Simulation summary

## BaTb₂S₄ in Pnma, self-trapped hole
r2SCAN+rVV10 results
remark: no self-trapped carrier was found
polaron binding energy: 0.00 eV

## Sc6CoZn3 in P21/m
DFT (r2SCAN) results
(ρλ)_max (worst transport axis): 48.4 ×10⁻¹⁶ Ω m²
spin polarization P of the electric current: 9 %

## Pm-3m Cu3Au(100) on P4/mmm Ca3BN3(110)
r2SCAN+rVV10 results
shortest film–substrate distance: 1.97 Å
dipole potential step across the interface: 2.49 eV

## MgCd4Te5 in I-4m2
optB88-vdW results
direction-averaged hole mass mh (harmonic mean): 0.198 mₑ

## Fe2Mo3O8 in P63mc
DFT (PBE) results
formation enthalpy: -1.64 eV atom⁻¹

## Ga5P3Se3 in Pmm2, N on Se's site, site 2h at 0.5 0.34 0.73
hybrid DFT (HSE06) results
remark: further charges may be stable
trap level Et − Ev (0/+): 0.21 eV
trap depth Ec − Et (0/+): 1.38 eV
trap level Et − Ev (-/0): 0.37 eV
trap depth Ec − Et (-/0): 1.22 eV

## Ti₃Ir₂Cu₂Al in Pmm2
DFT (PBEsol) results
formation enthalpy: -0.39 eV atom⁻¹

## Mg₃Ga₁₂Sn in P4/mmm
DFT (r2SCAN) results
5p-projected electron count per Sn site in the occupied bands: 2.2
occupied Sn 5p band center relative to the Fermi level: -3.89 eV